Simulation summary

1. copper ditelluride (C2/m, no. 12): r2SCAN+rVV10 unit cell volume 143.3 Å³, number of formula units Z 2
2. Al2Pb (P-3m1): LAK unit cell volume 69.23 Å³, number of atoms in the cell 3
3. ZrCrN2 (P-6, no. 174): DFT-PBEsol unit cell volume 126.6 Å³, number of atoms in the cell 12
4. ZnHf4N3 (P63/mmc, no. 194): DFT-r2SCAN unit cell volume 216.2 Å³, number of atoms in the cell 16
5. rocksalt strontium sulfide (Fm-3m, no. 225): rSCAN unit cell volume 220.1 Å³, number of atoms in the cell 8
6. 3R-copper indium oxide: SevenNet-l3i5 (machine-learned potential) unit cell volume (hexagonal axes) 170.3 Å³, number of formula units Z 3, volume per atom 14.19 Å³
7. chromium(III) fluoride (R-3c, no. 167): OFR2 unit cell volume (hexagonal axes, 24 atoms) 273.8 Å³, volume per atom 11.41 Å³
8. ScNb2O (P4/nmm, no. 129): DFT-r2SCAN unit cell volume 118.4 Å³, number of formula units Z 2, volume per atom 14.80 Å³